Simulation summary

barium manganese trioxide (#186) by B3LYP → calculated bandgap 4.17 eV
cobalt(II) antimonate (#136) by PBEsol → vL 6.81 km/s, transverse acoustic velocity 3.67 km/s, ΘD 532 K
Ge2 Rh1 Sn3 Y3 (#189) by r2SCAN → calculated band-gap energy (incl. SOC) 0.00 eV
Ba2 In1 Se5 Y1 (#36), (100) facet, terminated by a half layer of Ba2 In1 Se5 Y1 over Ba2 In1 Se5 Y1, from the bulk band edges by r2SCAN+rVV10 → CBM depth below vacuum 3.45 eV